DFT results

Zn2VTi5 (I4/mmm, No. 139) | r2SCAN meta-GGA | wavelength of the reflectance dip: 430 nm | reflectance at the dip: 48 %
La4CoPdI2 (P2/m) | r2SCAN+rVV10 | wavelength of the reflectance dip: 610 nm | reflectance at the dip: 32 %
Al3Mg2Si2 (C2/m, No. 12) | r2SCAN meta-GGA | wavelength of the reflectance dip: 510 nm | reflectance at the dip: 66 %
AgFeLa2N (P4/mmm, No. 123) | r2SCAN meta-GGA | wavelength of the reflectance dip: 670 nm | reflectance at the dip: 45 %
IrTa (Pmma, No. 51) | r2SCAN meta-GGA | wavelength of the reflectance dip: 690 nm | reflectance at the dip: 50 %
Zn3Ir2Zr3 (P-62m, No. 189) | r2SCAN meta-GGA | wavelength of the reflectance dip: 560 nm | reflectance at the dip: 52 %
Ga5Ru6Sb (Immm, No. 71) | r2SCAN meta-GGA | wavelength of the reflectance dip: 700 nm | reflectance at the dip: 26 %
Bi2Ba4N (I4/mmm, No. 139) | r2SCAN+rVV10 | wavelength of the reflectance dip: 400 nm | reflectance at the dip: 29 %